Al12CaSi4O27 (P-3, No. 147) was studied in DFT-r2SCAN, where its cell volume (44 atoms) equals 389.8 Å³.

NiHoGe3 (Cmmm, No. 65) was studied in DFT-PBE, where its conventional cell volume equals 361.6 Å³, its number of formula units Z equals 4 and its volume per atom equals 18.08 Å³.

Ti2Sc2LiN5 (C2, No. 5) was studied in DFT-HSE06, where its cell volume equals 202.6 Å³ and its number of atoms in the cell equals 20.

Within DFT-PBE, Cu3Au-type Ir3Ta is found to have a cell volume V (Z = 1) of 60.37 Å³.

Within DFT-r2SCAN, Ba2Nb2O5N (I4/mmm) is found to have a unit-cell volume of 276.6 Å³ and a number of formula units Z of 2.

ZnIr2Ba2 (Immm, No. 71) was studied in DFT (LDA), where its unit cell volume (10 atoms) equals 233.5 Å³.

Within PET-OMat-S (machine-learned potential), SnIn2Se2Te2 (I-4m2) is found to have a volume of the conventional unit cell (14 atoms) of 424.9 Å³.

Ga2Al2P3As (Amm2, No. 38) was studied in DFT-PBEsol, where its cell volume equals 334.2 Å³ and its number of formula units Z equals 2.

Within DFT-PBEsol, ScPt2Si2 (I4/mmm) is found to have a unit cell volume (Z = 2) of 158.7 Å³ and a volume per atom of 15.87 Å³.

Al3Ta2 (Cmcm, No. 63) was studied in DFT-r2SCAN, where its unit cell volume (20 atoms) equals 324.5 Å³.

K4AuBr2Cl (P2/m) was studied in PET-OMAD-S (machine-learned potential), where its volume of the unit cell equals 275.1 Å³ and its number of formula units Z equals 1.

CdMgTeS (Cm, No. 8) was studied in DFT-r2SCAN, where its conventional cell volume equals 458.1 Å³ and its number of formula units Z equals 4.

Within PET-OMat-S (machine-learned potential), InSnAg4 (P4/mmm, No. 123) is found to have a volume of the conventional unit cell of 121.1 Å³ and a number of formula units Z of 1.

SnW(PO4)2 (C2/m) was studied in r²SCAN+U, where its volume of the unit cell (24 atoms) equals 320.6 Å³ and its volume per atom equals 13.36 Å³.

Within DFT-r2SCAN, CoCuSn4 (C2/c) is found to have a cell volume (Z = 4) of 512.6 Å³.

NaPd6Ag (P63/mmc) was studied in DFT-r2SCAN, where its cell volume equals 247.7 Å³ and its number of formula units Z equals 2.

Within DFT-PBEsol, ferruccite (NaBF4) (Cmcm, No. 63) is found to have a volume of the unit cell (Z = 4) of 288.0 Å³ and a volume per atom of 12.00 Å³.

Within DFT (LDA), Mg2NiCu (Fm-3m) is found to have a volume of the conventional unit cell of 220.3 Å³ and a number of atoms in the cell of 16.

Cd2SSe (P3m1, No. 156) was studied in DFT-r2SCAN, where its unit cell volume (4 atoms) equals 108.6 Å³.

Within DFT-PBEsol, Hf2CN (P4/mmm, No. 123) is found to have a cell volume of 47.05 Å³ and a number of formula units Z of 1.

MoTiN2 (P-6m2) was studied in DFT-PBEsol, where its unit cell volume (Z = 1) equals 38.04 Å³.

WNbC2 (P63/mmc, No. 194) was studied in DFT-r2SCAN, where its unit-cell volume (8 atoms) equals 85.92 Å³.

Within vdW-DF3-opt1, SrGeAs2O8 (C2/m, No. 12) is found to have a unit-cell volume (Z = 2) of 314.7 Å³ and a volume per atom of 13.11 Å³.

Within DFT-r2SCAN, InS2 (P-3m1) is found to have a volume of the unit cell (Z = 1) of 63.28 Å³ and a volume per atom of 21.09 Å³.